{"formula": "BaAgScSe3", "sg": "P21/m", "case": "La on Ba's site", "xc": "HSE06 hybrid DFT", "transition level above valence band (+1/0) [eV]": 1.39, "transition level below conduction band (+1/0) [eV]": 0.03}
{"formula": "RbZn2(HPO4)(PO4)", "sg": "#2", "case": "Li_Zn, Wyckoff position 2i (0.31, 0.39, 0.89), at the chemical potential limit that most favours the defect", "xc": "r2SCAN with HSE06 band edges", "remark": "further charges may be stable", "formation energy with Fermi level at valence band top (charge 0) [eV]": 1.25, "formation energy with Fermi level at valence band top (charge -1) [eV]": 3.26}